Calculated properties

Compound & Space group & System & Functional & Remark & Result \\
\hline
Nb$_{3}$C$_{2}$P & P6$_{3}$/mmc & - & HSE12s & - & theoretical VBM–CBM gap 0.00 eV \\
SnTi$_{4}$C$_{2}$Sb & P-6m2 & - & r2SCAN & - & spectral position of the reflectivity minimum 410 nm; reflectance R(λ$_{dip}$) 40 % \\
ZnAg$_{2}$SiTe$_{4}$ & I-42m & at 300 K & r2SCAN+rVV10 & - & phononic part of the thermal conductivity for heat flow along the crystallographic a axis 1.4 W/m-K; lattice thermal conductivity along [010] 1.4 W/m-K; κ$_{L}$ along c 0.90 W/m-K \\
Ca$_{5}$Si$_{2}$N$_{6}$ & C2/m & electrons & HSE06 + spin-orbit coupling & - & thermopower at room temperature for a doping level of 1e+18 cm⁻³ -564 μV K⁻¹; thermopower at room temperature for a doping level of 1e+19 cm⁻³ -367 μV K⁻¹; thermopower at room temperature for a doping level of 1e+20 cm⁻³ -179 μV K⁻¹; thermopower at room temperature for a doping level of 1e+21 cm⁻³ -51 μV K⁻¹ \\
In6NP4As & P3m1 & at 0.5 GPa & r2SCAN & - & minimum optical phonon frequency ω$_{min}$ at the Γ point (imaginary modes negative) 32.11 1/cm \\
Au2B2SeS3 & C2 & - & r2SCAN shifted to the HSE06 gap & - & theoretical absorption onset relative to the band gap 0.52 eV; photon energy at which the direct absorption coefficient reaches 10 μm⁻¹ 3.10 eV; linear absorption coefficient (direct transitions, 589 nm) 0.00 per μm; ideal solar cell efficiency for a 0.5 μm thick absorber with direct absorption only 7.0 % \\
scandium titanium manganese silicide (Sc$_{2}$TiMnSi$_{2}$) & P-4m2 & (001) surface, 21.1 Å film & LDA & doubtful: it includes the strain energy of another functional's geometry & surface energy 1.28 J/m2 \\
yttrium copper sulfide (YCu$_{3}$S$_{3}$) & R-3 & at 300 K & r2SCAN & - & median heat-carrier MFP 17 nm; v$_{median}$ of heat-carrying phonons 2.5 km s⁻¹; median relaxation time of heat-carrying phonons 6.5 ps \\
ZnLuNO & Pmma & - & PBEsol & doubtful & direction-averaged optical dielectric constant 5.920; directionally averaged long-wavelength refractive index 2.433 \\
BiZr4Te3 & P-6m2 & (20-23) surface & r2SCAN+D4 & - & surface energy 0.99 J/m2 \\
Cu10InSn & C2/m & -2.4% biaxial strain in the (010) plane & HSE12s & - & theoretical VBM–CBM gap 0.00 eV \\
ordered Sn$_{2}$SiTe$_{0.25}$Se$_{1.25}$S$_{2.5}$ & P1 & - & r2SCAN+rVV10 & - & modulus of elasticity in shear 11 GPa; Young's modulus 28 GPa \\
Sn$_{2}$Zn$_{2}$GeO$_{8}$(100) slab & C2/m & 15.6 Å film & HSE06@PBE & - & surface electron affinity 5.19 eV \\
yttrium magnesium nickel germanide (Y$_{2}$MgNi$_{3}$Ge$_{4}$) & P-4m2 & - & r2SCAN & - & modulus of elasticity in shear 56.1 GPa; Young's modulus 144 GPa; Poisson's coefficient ν 0.28; calculated density 6.61 g/cm^3; bulk modulus (K) 111 GPa; universal anisotropic index 0.24 \\
intermetallic Mg$_{5}$HfPt$_{6}$ & Cmmm & - & r2SCAN & - & E$_{f}$ -0.96 eV/atom \\
KNaCmTaO$_{5}$ & P4/nmm & - & r2SCAN & - & nearest-neighbour Ta–O distance 1.84 Å; nearest-neighbour Na–O distance 2.27 Å; minimum Cm–O interatomic distance 2.47 Å; nearest-neighbour K–O distance 2.88 Å \\
Rb2TlAlF6 & Fm-3m & - & r2SCAN shifted to the HSE06 gap + spin-orbit coupling & - & photon energy at which the direct absorption coefficient reaches 10 μm⁻¹ 6.25 eV; linear absorption coefficient (direct transitions, 589 nm) 0.00 per μm; ideal solar cell efficiency for a 0.5 μm thick absorber with direct absorption only 0.0 % \\
SiSe$_{2}$ & P2$_{1}$/c & P on the Si site (P$_{Si}$), site 4e at 0.36 0.2 0.36, in the growth that favours it most & r2SCAN+rVV10 with HSE06 band edges & - & formation energy for E$_{F}$ in the middle of the band gap 0.84 eV \\
Ag2PbBr4 & C2/m & - & r2SCAN & - & shortest interatomic distance 2.633 Å \\
Na3As-type Rb$_{3}$Sb & - & - & r2SCAN+rVV10 & - & VB1–VB2 splitting 0.00 eV \\
intermetallic Mn$_{2}$Au$_{6}$Zn & P4$_{2}$/mnm & - & r2SCAN & - & magnitude of m$_{s}$(Mn) with SOC 4.21 μB; total spin magnetization with SOC 8.68 μB per formula unit \\
CrSnS3 & R-3 & - & r2SCAN+rVV10 & - & C$_{11}$ 125 GPa; C$_{12}$ 42.5 GPa; C$_{13}$ 23.6 GPa; C$_{33}$ 13.1 GPa; C$_{44}$ 15.3 GPa; C$_{14}$ 0.0 GPa \\
titanium molybdenum nitride (Ti$_{7}$MoN$_{8}$) & Fm-3m & Mo 3d core level, reference: molybdenum, in space group 229 & r2SCAN & - & electron binding energy with the Fermi level taken as zero 228.38 eV; BE shift 0.48 eV; initial-state CLS 0.82 eV; final-state screening contribution to the chemical shift -0.34 eV \\
intermetallic Ca$_{4}$PtCu$_{3}$ & Pmm2 & - & r2SCAN & - & C$_{abs}$/V of a small sphere in water (400–700 nm) 30 μm²/μm³; C$_{abs}$/V of a small sphere in water (700–1350 nm) 7.8 μm²/μm³ \\